| Crystal | Space group | Method | Remark | Result |
|---|---|---|---|---|
| cubic BaSnO₃ | Pm3̄m, No. 221 | PBEsol | - | volume of the unit cell 70.19 Å³; number of formula units Z 1 |
| Cs1 H1 N1 O2 P1 | R3̄, No. 148 | r2SCAN | - | cell volume (hexagonal axes) 1734 Å³; number of formula units Z 18 |
| Ge1 Ir1 Nb1 | P6̄m2, No. 187 | vdW-DF-cx | - | conventional cell volume (Z = 1) 46.40 Å³ |
| Pt5 Rh1 Ta6 | Immm, No. 71 | PBEsol | - | volume of the unit cell (24 atoms) 378.7 Å³ |
| Ag2InAuSn2 | P-4m2 | SevenNet-l3i5 (machine-learned potential) | doubtful: it relaxed to a cell whose proportions differ from the given one's by over 8% | unit cell volume 147.6 Å³; number of atoms in the cell 6 |
| Cs2ThBr3Cl2I | Fmm2 | r2SCAN | - | unit-cell volume (Z = 4) 1469 Å³ |
| Pb4HgSe5 | I4/mmm | GAM | - | conventional cell volume 635.2 Å³; number of atoms in the cell 20 |
| Bi2 Np1 Rb2 S6 | C2/m, No. 12 | r2SCAN+rVV10 | - | volume of the conventional unit cell (Z = 2) 665.9 Å³ |
| O5 Ru2 | Pbcm, No. 57 | r2SCAN | - | unit cell volume (56 atoms) 594.2 Å³ |
| SrLaCu2P2 | P-3m1 | PET-OMAD-S (machine-learned potential) | - | cell volume V 118.3 Å³; number of formula units Z 1; volume per atom 19.72 Å³ |
| In1 Mg6 Zn5 | P2/m, No. 10 | r2SCAN | - | volume of the conventional unit cell 219.8 Å³; number of atoms in the cell 12 |
| Co2CrGe | P4/mmm | r2SCAN | - | unit cell volume 46.24 Å³; number of atoms in the cell 4 |